First-principles data

Within r²SCAN, Sc6SiTe5 (C2/m) is found to have an electrons per atom (filled shells, Sc 3d) of 1.9, a band centre from the Fermi level (filled shells, Sc 3d) of -2.56 eV, an electrons per atom (filled shells, Si 3p) of 3.4, a band centre from the Fermi level (filled shells, Si 3p) of -2.41 eV, an electrons per atom (filled shells, Te 5s) of 1.7 and a band centre from the Fermi level (filled shells, Te 5s) of -12.48 eV.